DFT results

- Ca₁₃Sc₆F₄₃ [R3]: r2SCAN volume 11.9 Å3/atom
- ZrVIr [Imma]: r2SCAN mean interband ε″ (800–2500 nm) 41
- Ti₂MoCu [P4/mmm]: r2SCAN volume-normalized absorption cross section of a small nanosphere in water (400–700 nm) 11 μm²/μm³, volume-normalized absorption cross section of a small nanosphere in water (700–1350 nm) 5.3 μm²/μm³
- CsAgCdSe₂ [I4̄m2]: BLYP (remark: without LO-TO splitting) highest Γ-point phonon frequency 149 1/cm